DFT results

formula & symmetry & functional & remark & result \\
\hline
diphosphorus triselenide (P$_{2}$Se$_{3}$) & P-3m1, no. 164 & r²SCAN+rVV10 & - & volume of the unit cell 105.6 Å³; number of formula units Z 1 \\
lead zirconate titanate 50/50 (Pb$_{2}$ZrTiO$_{6}$) & I4mm, no. 107 & PET-OMat-S (machine-learned potential) & - & volume of the unit cell 281.7 Å³; number of atoms in the cell 20 \\
K$_{2}$Pd$_{7}$Sb$_{2}$ (potassium palladium antimonide) & P321, no. 150 & r²SCAN+rVV10 & - & volume of the unit cell 286.3 Å³; number of atoms in the cell 11; volume per atom 26.03 Å³ \\
Sc$_{2}$Zr$_{9}$MoN$_{12}$ (scandium zirconium molybdenum nitride) & C2/m, no. 12 & GGA-PBEsol & - & volume of the unit cell (48 atoms) 552.0 Å³ \\
KCu2Si2 & I4/mmm & r²SCAN & - & volume of the unit cell 174.7 Å³; number of formula units Z 2; volume per atom 17.47 Å³ \\
Fe6Mn5Ni & Immm & GGA-PBEsol & doubtful & volume of the unit cell (24 atoms) 249.2 Å³ \\
KNiF$_{2}$ (potassium nickel fluoride) & P4/mmm, no. 123 & r²SCAN & - & volume of the unit cell (4 atoms) 59.16 Å³ \\
KAgTeI$_{6}$ & P312, no. 149 & r²SCAN+rVV10 & - & volume of the unit cell (9 atoms) 377.6 Å³ \\